First-principles data

| formula | symmetry | theory | remark | result |
|---|---|---|---|---|
| Heusler ScPd2Al | - | PBEsol | - | unit cell volume (Z = 4) 250.5 Å³ |
| ScNbAl6 | P4/mmm | r²SCAN | - | cell volume V (8 atoms) 132.8 Å³ |
| SrCu2ZnSe3 | Pnma | r²SCAN | - | unit-cell volume 606.2 Å³; number of atoms in the cell 28 |
| AuSnAs | R3m | PET-OMat-S (machine-learned potential) | - | cell volume (hexagonal axes) 282.1 Å³; number of formula units Z 3; volume per atom 31.34 Å³ |
| zirconium(IV) silicate | R-3m | rigid-ion Morse (force field) | - | unit cell volume (hexagonal axes) 175.5 Å³; number of atoms in the cell 18 |
| BaYSb | I4/mmm | MACE-MPA-0 (machine-learned potential) | - | unit-cell volume (12 atoms) 432.6 Å³; volume per atom 36.05 Å³ |
| In4P3N | P-43m | LDA | - | volume of the unit cell (Z = 1) 177.4 Å³; volume per atom 22.17 Å³ |
| Ni2CuAl | P4/mmm | WC | - | cell volume V 44.69 Å³; number of formula units Z 1 |
| Sr4Cu3Ag | Pmm2 | r²SCAN | - | volume of the conventional unit cell (8 atoms) 233.0 Å³; volume per atom 29.12 Å³ |
| HfZr2B6 | R-3m | PET-OMAD-S (machine-learned potential) | - | unit cell volume (hexagonal axes, Z = 3) 269.2 Å³ |
| chalcopyrite magnesium silicon nitride | - | LDA | - | volume of the unit cell (Z = 4) 167.1 Å³ |
| Cu3AuZn4 | P4/mmm | r²SCAN | - | unit cell volume (Z = 1) 106.0 Å³ |
| Ba2MnSO6 | P4/mmm | r2SCAN+rVV10 | not the ground state | cell volume 123.1 Å³; number of atoms in the cell 10; volume per atom 12.31 Å³ |
| In2GaAs3 | Imm2 | PET-OMat-S (machine-learned potential) | - | volume of the unit cell 331.3 Å³; number of formula units Z 2; volume per atom 27.61 Å³ |
| chromium monoarsenide | Pnma | revTPSS | - | unit-cell volume 121.1 Å³; number of atoms in the cell 8 |
| Ti6Nb3NiPd2 | Cmmm | r²SCAN | - | cell volume V 385.2 Å³; number of atoms in the cell 24 |
| Nb2Ge | I4/mmm | PBEsol | - | unit cell volume (Z = 4) 202.3 Å³ |
| Ni2SeBr2 | P-3m1 | HSE06+D3 | - | cell volume 99.95 Å³; number of formula units Z 1 |
| Au2Cu2Al3InTe8 | C2 | PBEsol | - | unit-cell volume 923.7 Å³; number of atoms in the cell 32 |
| LiInGeSe4 | I-4 | HSE06 | - | volume of the conventional unit cell (Z = 2) 369.4 Å³ |
| rhombohedral zinc orthogermanate | - | r2SCANh | - | unit-cell volume (hexagonal axes) 1662 Å³; number of atoms in the cell 126; volume per atom 13.19 Å³ |
| thallium cadmium trifluoride | Pnma | r2SCAN+rVV10 | - | volume of the conventional unit cell 320.8 Å³; number of formula units Z 4; volume per atom 16.04 Å³ |
| PbHgSeTe | R3m | r²SCAN | - | volume of the conventional unit cell (hexagonal axes) 360.1 Å³; number of formula units Z 3; volume per atom 30.01 Å³ |
| LaCuBi2 | P4/nmm | r2SCAN+SOC | - | volume of the conventional unit cell (Z = 2) 214.7 Å³ |
| Mo3N2 | Fddd | r2SCAN+rVV10 | - | cell volume V (Z = 16) 888.8 Å³ |
| La4MnPdN4 | Cmmm | PBEsol | - | unit cell volume (20 atoms) 348.5 Å³; volume per atom 17.43 Å³ |
| VS3 | P2_1/m | r2SCAN+D4 | - | conventional cell volume (Z = 2) 143.3 Å³; volume per atom 17.91 Å³ |
| Gd2CoGa4Ge2 | I4/mmm | r²SCAN | - | conventional cell volume (18 atoms) 336.1 Å³ |
| Chevrel-phase YbMo6S8 | - | r²SCAN | - | volume of the unit cell (hexagonal axes) 825.8 Å³; number of atoms in the cell 45 |
| YScIn2Al8N12 | Cm | PET-OMat-S (machine-learned potential) | - | unit cell volume (48 atoms) 584.3 Å³; volume per atom 12.17 Å³ |
| Si4Ge3Sn | R3m | HSE06 | - | cell volume (hexagonal axes) 546.2 Å³; number of atoms in the cell 24 |
| potassium metathioborate | R-3c | r2SCAN+rVV10 | - | volume of the unit cell (hexagonal axes, Z = 18) 1729 Å³; volume per atom 24.01 Å³ |